First-principles data

According to r2SCAN, Be2Ho2O7Si (P-421m) has a vibrational free energy at 50 K of 90 meV per atom, a vibrational free energy at 100 K of 89 meV per atom, a vibrational free energy at 200 K of 82 meV per atom, a vibrational free energy at 298 K of 70 meV per atom, a vibrational free energy at 600 K of 0.0 meV per atom and a vibrational free energy at 1000 K of -143 meV per atom.
According to r2SCAN, PbLa3VO8 (Cmcm) has a vibrational free energy at 50 K of 56 meV per atom, a vibrational free energy at 100 K of 53 meV per atom, a vibrational free energy at 200 K of 40 meV per atom, a vibrational free energy at 298 K of 18 meV per atom, a vibrational free energy at 600 K of -86 meV per atom and a vibrational free energy at 1000 K of -281 meV per atom.
At the r²SCAN+rVV10 level, In3SbS2 (Pmn21) shows a vibrational free energy at 50 K of 20 meV per atom, a vibrational free energy at 100 K of 13 meV per atom, a vibrational free energy at 200 K of -15 meV per atom, a vibrational free energy at 298 K of -55 meV per atom, a vibrational free energy at 600 K of -221 meV per atom and a vibrational free energy at 1000 K of -501 meV per atom.
At the r²SCAN+U level, CrLaMnO8Sr3 (Amm2) shows a vibrational free energy at 50 K of 58 meV per atom, a vibrational free energy at 100 K of 57 meV per atom, a vibrational free energy at 200 K of 47 meV per atom, a vibrational free energy at 298 K of 29 meV per atom, a vibrational free energy at 600 K of -65 meV per atom and a vibrational free energy at 1000 K of -245 meV per atom.
At the r2SCAN level, YScOSe2 (P4/nmm) shows a vibrational free energy at 50 K of 39 meV per atom, a vibrational free energy at 100 K of 36 meV per atom, a vibrational free energy at 200 K of 19 meV per atom, a vibrational free energy at 298 K of -8 meV per atom, a vibrational free energy at 600 K of -133 meV per atom and a vibrational free energy at 1000 K of -355 meV per atom.
At the r2SCAN level, AsMg2Na2P (P4mm) shows a vibrational free energy at 50 K of 34 meV per atom, a vibrational free energy at 100 K of 31 meV per atom, a vibrational free energy at 200 K of 14 meV per atom, a vibrational free energy at 298 K of -14 meV per atom, a vibrational free energy at 600 K of -142 meV per atom and a vibrational free energy at 1000 K of -370 meV per atom.
At the r2SCAN level, O12Sr4TiZr3 (P-1) shows a vibrational free energy at 50 K of 56 meV per atom, a vibrational free energy at 100 K of 54 meV per atom, a vibrational free energy at 200 K of 42 meV per atom, a vibrational free energy at 298 K of 22 meV per atom, a vibrational free energy at 600 K of -77 meV per atom and a vibrational free energy at 1000 K of -265 meV per atom.
At the r²SCAN+rVV10 level, ytterbium oxide chloride (YbOCl) (R-3m) shows a vibrational free energy at 50 K of 47 meV per atom, a vibrational free energy at 100 K of 45 meV per atom, a vibrational free energy at 200 K of 31 meV per atom, a vibrational free energy at 298 K of 8 meV per atom, a vibrational free energy at 600 K of -101 meV per atom and a vibrational free energy at 1000 K of -304 meV per atom.
According to r2SCAN, Ni4P4Ta5 (I4/m) has a vibrational free energy at 50 K of 42 meV per atom, a vibrational free energy at 100 K of 40 meV per atom, a vibrational free energy at 200 K of 26 meV per atom, a vibrational free energy at 298 K of 3 meV per atom, a vibrational free energy at 600 K of -110 meV per atom and a vibrational free energy at 1000 K of -318 meV per atom.
According to r²SCAN+U, Cl4MnNa2 (Pbam) has a vibrational free energy at 50 K of 27 meV per atom, a vibrational free energy at 100 K of 23 meV per atom, a vibrational free energy at 200 K of 2 meV per atom, a vibrational free energy at 298 K of -30 meV per atom, a vibrational free energy at 600 K of -172 meV per atom and a vibrational free energy at 1000 K of -420 meV per atom.
According to r²SCAN+rVV10, AgBaScSe3 (Cmcm) has a vibrational free energy at 50 K of 22 meV per atom, a vibrational free energy at 100 K of 16 meV per atom, a vibrational free energy at 200 K of -10 meV per atom, a vibrational free energy at 298 K of -47 meV per atom, a vibrational free energy at 600 K of -205 meV per atom and a vibrational free energy at 1000 K of -474 meV per atom.
According to r2SCAN, Y6Pt13Al4 (Im-3m) has a vibrational free energy at 50 K of 27 meV per atom, a vibrational free energy at 100 K of 22 meV per atom, a vibrational free energy at 200 K of -1 meV per atom, a vibrational free energy at 298 K of -35 meV per atom, a vibrational free energy at 600 K of -182 meV per atom and a vibrational free energy at 1000 K of -436 meV per atom.